formula & space group & method & result \\
\hline
V2O5 & Pbam & DFT (r2SCAN) & electron effective mass along the c axis 0.63 m0; effective mass of electrons along the crystallographic b axis 1.3 m0; electron effective mass along [100] 4.4 m0 \\
RhCu$_{3}$O$_{6}$ & R3, rhombohedral & DFT (r2SCAN) & shear modulus 86.0 GPa; Young's modulus 227 GPa; Poisson's ratio (μ) 0.32; crystallographic density D$_{x}$ 6.65 g cm⁻³; bulk modulus (K) 209 GPa; universal anisotropy factor A$_{U}$ 0.09 \\